Calculated properties

Compound & Space group & Case & Functional & Remark & Result \\
\hline
NiLiNa3SeO6 & C2 & - & r2SCAN+U shifted to the HSE06 gap & - & refractive index in the long-wavelength limit 1.80; electronic dielectric constant 3.25; n at 589 nm 1.83; long-wavelength birefringence 0.066; Δn(589 nm) 0.073; V-number 36 \\
CeRbTe2 (10-14) & R-3m & Te termination above RbCe & r2SCAN+rVV10 & - & m_loc of the uppermost Ce sites 1.05 μ_B \\
Pd3Nb2Se8 & Pbam & V_Pd center, site 2a at 0 0 0 & DFT-HSE06 & further charges may be stable & (1-/2-) level relative to the valence band maximum 0.89 eV; (1-/2-) level's depth below the conduction band minimum 0.11 eV \\
AlCo4Y & P-6m2 & - & DFT-r2SCAN & - & electronic DOS at the Fermi energy 0.60 per eV per atom \\
Cs4GeSe4 & P42/nmc & - & r2SCAN+rVV10 & - & magnitude of e²qQ/h at the Ge site 4.12 MHz; maximum germanium nuclear quadrupole resonance (NQR) frequency 0.686 MHz; V_zz(Se) 36.6 ×10²¹ V/m²; Se quadrupolar asymmetry parameter η_Q 0.13 \\
SnHfMn2O6 & R3 & - & r2SCAN+U & - & electron occupation of the 3d subshell per manganese atom 5.2; occupied Mn 3d band center relative to the valence band maximum -2.18 eV; electron occupation of the 5d subshell per hafnium atom 1.7; occupied Hf 5d band center relative to the valence band maximum -4.32 eV; electron occupation of the 5s subshell per tin atom 0.6; occupied Sn 5s band center relative to the valence band maximum -7.45 eV \\
CaSr2AsN & P4/mmm & - & r2SCAN+rVV10 & - & effective mass of holes in the a–b plane 0.37 m_e; c-axis hole effective mass 0.66 m_e \\
HfO2 & Pca21 & Ti on Hf's site next to interstitial H & DFT-HSE06 & some electrons of Ti_Hf–H_i(-6) may be the host's own; Ti_Hf–H_i(-6) may not be converged; shallow levels aren't counted & lowest stable charge state -6 e \\
LaKS2 & R-3m & at 600 K & r2SCAN+rVV10 & - & 100 × F_cubic/F_harmonic at classical thermal displacements 29; 4ph percentage of the scattering rate of heat-carrying modes 14; 100 × κ_C/(κ_P + κ_C) 5 \\
LaInSb2 & P4/mmm & - & r2SCAN+rVV10 & - & C11 75.8 GPa; C12 45.3 GPa; C13 53.1 GPa; C33 83.6 GPa; C44 34.3 GPa; C66 8.3 GPa \\
CaCd & Pnma & - & DFT (LDA) & - & density of electronic states g(E) within roughly 0.2 eV on either side of the Fermi level 0.800 states/eV per atom; Hill-averaged shear modulus G_H 14.38 GPa; E_Hill 38.07 GPa; polycrystalline Poisson's ratio ν (Hill average) 0.324; polycrystalline longitudinal sound velocity 3.458 km/s; transverse acoustic velocity v_T in polycrystalline form 1.766 km/s \\
CoCu2Cl4 & I-42m & - & r2SCAN+U & - & hull distance 33 meV per atom; calculated density 3.61 g cm⁻³ \\
GeAsTe3 & P21/m & - & DFT-HSE06 & - & theoretical E_g 0.00 eV \\
UOI3 & C2/m & - & DFT-HSE06 & - & theoretical E_g 1.38 eV \\
VIn2NaF6 & R-3m & - & r2SCAN+U & - & spin splitting between the valence band edges 0.78 eV; opposite-spin CBM relative to the overall CBM 1.06 eV \\
PtTaS2Se2 & P2/m & at 8 GPa & r2SCAN+D3(BJ) & - & volume 18.4 Å³ per atom \\
BiLiO3 & R-3 & - & DFT-r2SCAN & - & rigidity modulus 20 GPa; modulus of elasticity in tension 56 GPa \\
P63/mmc Re(0001) on R-3m Bi2Se3(0001) & - & - & r2SCAN+rVV10 & this method failed a lab check: work of separation & work of separation per unit area 1.86 J/m2 \\
RuZr3N & Cmcm & - & DFT-r2SCAN & - & interband ε_2 at 0.5 eV 70; interband ε_2 at 0.75 eV 42; interband ε_2 at 1 eV 35; interband ε_2 at 1.25 eV 29; interband ε_2 at 1.5 eV 27; interband ε_2 at 2 eV 20 \\
GaCuLa (10-10) & P-62m & 12.2 Å film & DFT-r2SCAN & - & surface energy γ 1.09 J/m2 \\
Al2Cr3VC2 & P3m1 & - & DFT-r2SCAN & - & V 3d PDOS at E_F (states/eV/V atom) 1.09; Cr 3d PDOS at E_F (states/eV/Cr atom) 0.89; Al 3p PDOS at E_F (states/eV/Al atom) 0.10; C 2p PDOS at E_F (states/eV/C atom) 0.079 \\
K2NiF4-type Cs2CdCl4 & I4/mmm & - & r2SCAN+rVV10 & - & C11 44.8 GPa; C12 10.9 GPa; C13 14.1 GPa; C33 44.7 GPa; C44 3.1 GPa; C66 11.0 GPa \\
Al3Pd2Sc & P6/mmm & - & r2SCAN-L & - & density of electronic states g(E) within roughly 0.2 eV on either side of the Fermi level 0.435 states/eV per atom \\
DyKS2 & R-3m & - & r2SCAN+rVV10 & - & calculated density 4.35 g cm⁻³; ΔE vs. competing phases -203 meV per atom \\
Ni5MnO4(BO3)2 & Pmc21 & - & r2SCAN+U & - & calculated density 5.28 g cm⁻³; ΔE vs. competing phases 3 meV per atom; Fermi-level density of states 0.19 per eV per atom \\
MgK3Rb3I8 & R-3m & - & r2SCAN+rVV10 & - & magnitude of e²qQ/h at the K site 1.26 MHz; maximum potassium nuclear quadrupole resonance (NQR) frequency 0.695 MHz; V_zz(Mg) -0.033 ×10²¹ V/m²; Mg quadrupolar asymmetry parameter η_Q 0.00; magnitude of e²qQ/h at the Mg site 0.158 MHz; maximum magnesium nuclear quadrupole resonance (NQR) frequency 0.047 MHz \\
Na2TeBr6 & R-3 & - & r2SCAN+rVV10 & - & C15 2.5 GPa \\
Pt2La3Ge4 & C2/m & - & MVS & - & density of electronic states g(E) within roughly 0.4 eV on either side of the Fermi level 0.447 states/eV per atom \\
hexagonal PdTe(0001) grown on cubic ZrO2(111) & - & - & r2SCAN+rVV10 & - & minimum distance across the interface d_min 2.18 Å; interface dipole 0.25 eV \\
tetragonal MoMgSr2O6 & - & H_i center & r2SCAN with HSE06 band edges & further charges may be stable & no-phonon line energy for hole trapping by the defect in charge state 0 2.83 eV; relaxation energy for hole capture in charge state 0 0.87 eV; mean energy of the phonons coupled to hole capture by a centre of charge 0 76 meV; lower bound to the Huang-Rhys S factor for hole capture at a centre in charge state 0 11.5; classical NMP hole-capture barrier (initial charge state 0) 1.10 eV; emission peak energy for radiative hole capture in charge state 0 1.96 eV \\
Tl2AsHS4 & P1 & - & r2SCAN+rVV10 & - & volume 23.9 Å³ per atom \\
NbBiO4 & P63 & - & DFT-r2SCAN & - & E_f -2.13 eV/atom \\